Task: estimate the DFT-r2SCAN result for triclinic SrReON<sub>2</sub> [#1].
Answer: per-atom electron population of the occupied Re(5d) states 4.5, band center ε_5d − E<sub>F</sub> of occupied Re states -5.56 eV, per-atom electron population of the occupied O(2p) states 5.1, band center ε_2p − E<sub>F</sub> of occupied O states -4.21 eV, per-atom electron population of the occupied N(2p) states 4.1 and band center ε_2p − E<sub>F</sub> of occupied N states -4.46 eV

Q: What does DFT-r2SCAN give for Cu2CdO4 [I41/a]?
A: The per-atom electron population of the occupied Cu(3d) states is 9.0, the mean energy of the filled copper 3d states measured from the valence band edge is -3.21 eV, the per-atom electron population of the occupied Cd(4d) states is 9.9, the mean energy of the filled cadmium 4d states measured from the valence band edge is -6.45 eV, the per-atom electron population of the occupied O(2p) states is 5.0 and the mean energy of the filled oxygen 2p states measured from the valence band edge is -3.08 eV.

Q: What does DFT-r2SCAN give for tetragonal TaV<sub>2</sub>Ga [#123]?
A: The per-atom electron population of the occupied Ta(5d) states is 4.1, the band center ε_5d − E<sub>F</sub> of occupied Ta states is -2.37 eV, the per-atom electron population of the occupied V(3d) states is 3.9, the band center ε_3d − E<sub>F</sub> of occupied V states is -1.91 eV, the per-atom electron population of the occupied Ga(4s) states is 1.2 and the band center ε_4s − E<sub>F</sub> of occupied Ga states is -7.16 eV.

Q: What does DFT-r2SCAN give for orthorhombic Ta<sub>5</sub>Nb<sub>6</sub>Pt [#71]?
A: The per-atom electron population of the occupied Ta(5d) states is 4.0, the band center ε_5d − E<sub>F</sub> of occupied Ta states is -1.74 eV, the per-atom electron population of the occupied Nb(4d) states is 4.3, the band center ε_4d − E<sub>F</sub> of occupied Nb states is -1.91 eV, the per-atom electron population of the occupied Pt(5d) states is 8.7 and the band center ε_5d − E<sub>F</sub> of occupied Pt states is -4.24 eV.

Q: What does DFT-r2SCAN give for monoclinic ScPd<sub>3</sub>Ge<sub>2</sub> [#12]?
A: The per-atom electron population of the occupied Ge(4p) states is 2.9 and the band center ε_4p − E<sub>F</sub> of occupied Ge states is -3.67 eV.

Q: What does DFT-r2SCAN give for cubic GaSi<sub>23</sub> [#223]?
A: The per-atom electron population of the occupied Ga(4s) states is 1.7, the band center ε_4s − E<sub>F</sub> of occupied Ga states is -4.95 eV, the per-atom electron population of the occupied Ga(4p) states is 1.2, the band center ε_4p − E<sub>F</sub> of occupied Ga states is -5.24 eV, the per-atom electron population of the occupied Si(3p) states is 2.8 and the band center ε_3p − E<sub>F</sub> of occupied Si states is -4.05 eV.

Q: What does DFT-r2SCAN give for monoclinic Pd<sub>3</sub>Sn<sub>2</sub>Te<sub>2</sub> [#14]?
A: The per-atom electron population of the occupied Pd(4d) states is 9.3, the band center ε_4d − E<sub>F</sub> of occupied Pd states is -3.50 eV, the per-atom electron population of the occupied Sn(5s) states is 1.6, the band center ε_5s − E<sub>F</sub> of occupied Sn states is -7.37 eV, the per-atom electron population of the occupied Sn(5p) states is 2.3 and the band center ε_5p − E<sub>F</sub> of occupied Sn states is -3.22 eV.

Q: What does r2SCAN+U give for monoclinic Cs<sub>2</sub>NpI<sub>4</sub>Cl<sub>2</sub> [#12]?
A: The per-atom electron population of the occupied Cs(5p) states is 6.0, the mean energy of the filled cesium 5p states measured from the valence band edge is -7.24 eV, the per-atom electron population of the occupied Np(6d) states is 2.3, the per-atom electron population of the occupied Np(5f) states is 3.9, the mean energy of the filled neptunium 5f states measured from the valence band edge is -1.30 eV and the per-atom electron population of the occupied I(5p) states is 5.4.

Q: What does r2SCAN+rVV10 give for monoclinic KBiGeS<sub>4</sub> [#14]?
A: The per-atom electron population of the occupied K(3p) states is 6.0, the mean energy of the filled potassium 3p states measured from the valence band edge is -12.84 eV, the per-atom electron population of the occupied Bi(6s) states is 2.0, the mean energy of the filled bismuth 6s states measured from the valence band edge is -9.55 eV, the per-atom electron population of the occupied Bi(6p) states is 2.1 and the per-atom electron population of the occupied Ge(4s) states is 1.2.

Q: What does DFT-r2SCAN give for monoclinic LaAu<sub>11</sub>Al [#12]?
A: The per-atom electron population of the occupied Al(3p) states is 2.5 and the band center ε_3p − E<sub>F</sub> of occupied Al states is -4.47 eV.

Task: estimate the DFT-r2SCAN result for Ni2HfGa [P63/mmc].
Answer: per-atom electron population of the occupied Ni(3d) states 8.8, band center ε_3d − E<sub>F</sub> of occupied Ni states -2.12 eV, per-atom electron population of the occupied Hf(5d) states 3.0, band center ε_5d − E<sub>F</sub> of occupied Hf states -2.57 eV, per-atom electron population of the occupied Ga(4s) states 1.2 and band center ε_4s − E<sub>F</sub> of occupied Ga states -7.30 eV

Task: estimate the DFT-r2SCAN result for monoclinic MnAsSe [#14].
Answer: per-atom electron population of the occupied Mn(3d) states 5.4, band center ε_3d − E<sub>F</sub> of occupied Mn states -3.73 eV, per-atom electron population of the occupied As(4s) states 1.8, band center ε_4s − E<sub>F</sub> of occupied As states -10.98 eV, per-atom electron population of the occupied As(4p) states 3.6 and band center ε_4p − E<sub>F</sub> of occupied As states -3.38 eV

Task: estimate the DFT-r2SCAN result for Pd2PtSb [F-43m].
Answer: per-atom electron population of the occupied Pd(4d) states 9.4, band center ε_4d − E<sub>F</sub> of occupied Pd states -2.84 eV, per-atom electron population of the occupied Pt(5d) states 9.1, band center ε_5d − E<sub>F</sub> of occupied Pt states -3.43 eV, per-atom electron population of the occupied Sb(5s) states 1.6 and band center ε_5s − E<sub>F</sub> of occupied Sb states -10.46 eV

Q: What does r2SCAN+U give for monoclinic La<sub>3</sub>PuO<sub>6</sub>Cl<sub>3</sub> [#4]?
A: The per-atom electron population of the occupied Pu(5f) states is 4.6, the mean energy of the filled plutonium 5f states measured from the valence band edge is -1.98 eV, the per-atom electron population of the occupied O(2p) states is 4.6, the mean energy of the filled oxygen 2p states measured from the valence band edge is -2.45 eV, the per-atom electron population of the occupied Cl(3p) states is 5.4 and the mean energy of the filled chlorine 3p states measured from the valence band edge is -2.15 eV.

Task: estimate the DFT-r2SCAN result for monoclinic Zr<sub>2</sub>CoIrAs<sub>2</sub> [#6].
Answer: per-atom electron population of the occupied As(4s) states 1.6, mean energy of the filled arsenic 4s states measured from the valence band edge -11.63 eV, per-atom electron population of the occupied As(4p) states 3.7 and mean energy of the filled arsenic 4p states measured from the valence band edge -3.82 eV

Q: What does DFT-r2SCAN give for trigonal Eu<sub>2</sub>Co<sub>2</sub>O<sub>2</sub>SeS [#156]?
A: The per-atom electron population of the occupied Eu(5d) states is 1.2, the band center ε_5d − E<sub>F</sub> of occupied Eu states is -4.37 eV, the per-atom electron population of the occupied Eu(4f) states is 6.7, the band center ε_4f − E<sub>F</sub> of occupied Eu states is -0.37 eV, the per-atom electron population of the occupied Co(3d) states is 7.5 and the band center ε_3d − E<sub>F</sub> of occupied Co states is -2.92 eV.